Computed values

Crystal; Space group; lab value; Method; Remark; Result
CsSn₂(AsO₄)₃; R-3c; -; r²SCAN; -; "formation energy relative to the convex hull 0.0 meV atom⁻¹; cohesive energy per atom 4.37 eV atom⁻¹; ρ 4.69 g/cm³; formation energy with SOC -1.598 eV atom⁻¹"
KAgReCl₆; P-31c; -; r2SCAN+rVV10; -; "formation energy relative to the convex hull 48 meV atom⁻¹; cohesive energy per atom 3.40 eV atom⁻¹; ρ 3.66 g/cm³; formation energy with SOC -1.174 eV atom⁻¹"
Ba₃GeTe₄; Pmn2₁; -; r2SCAN+rVV10; -; "formation energy relative to the convex hull 91 meV atom⁻¹; cohesive energy per atom 4.12 eV atom⁻¹; ρ 5.04 g/cm³; formation energy with SOC -1.521 eV atom⁻¹"
KBiGa₂I₆; R3; -; r2SCAN+rVV10; -; "formation energy relative to the convex hull 119 meV atom⁻¹; cohesive energy per atom 2.44 eV atom⁻¹; ρ 4.59 g/cm³; formation energy with SOC -0.581 eV atom⁻¹"
caesium hexachloroosmate; Fm-3m; density = 4.24 g/cm³ (cubic); r2SCAN+rVV10; -; "formation energy relative to the convex hull 0.0 meV atom⁻¹; cohesive energy per atom 3.56 eV atom⁻¹; ρ 4.28 g/cm³; formation energy with SOC -1.566 eV atom⁻¹"
Na₂Mg₅(PO₄)₄; P-1; -; r²SCAN; -; "formation energy relative to the convex hull 0.0 meV atom⁻¹; cohesive energy per atom 5.36 eV atom⁻¹; ρ 3.01 g/cm³"
lutetium oxide; R-3c; Lu2O3 (Ia-3): density = 9.42 g/cm³ (theoretical density); r²SCAN; -; "formation energy relative to the convex hull 44 meV atom⁻¹; cohesive energy per atom 7.25 eV atom⁻¹; ρ 9.72 g/cm³"
KCuFeCl₅; C2/c; -; r2SCAN+U+rVV10; -; "formation energy relative to the convex hull 49 meV atom⁻¹; ρ 2.85 g/cm³"
(NO₂)BiF₆; Cmmm; -; r2SCAN+rVV10; -; "formation energy relative to the convex hull 0.0 meV atom⁻¹; cohesive energy per atom 3.32 eV atom⁻¹; ρ 4.52 g/cm³; formation energy with SOC -1.435 eV atom⁻¹"
Pr₃BiO₇; Cmcm; -; r²SCAN; 4f levels left out; "formation energy relative to the convex hull 0.0 meV atom⁻¹; ρ 7.18 g/cm³; formation energy with SOC -2.792 eV atom⁻¹"
C4H4N6; Fdd2; -; r2SCAN+rVV10; -; "formation energy relative to the convex hull 451 meV atom⁻¹; cohesive energy per atom 4.65 eV atom⁻¹; ρ 1.59 g/cm³"
CaIn₂As₂O₇; R32; -; r²SCAN; -; "formation energy relative to the convex hull 154 meV atom⁻¹; cohesive energy per atom 4.46 eV atom⁻¹; ρ 4.20 g/cm³"